First-principles data

Cr2LuMo5O12 in R3, no. 146 | r2SCAN+U | energy relative to competing phases: 35 meV/atom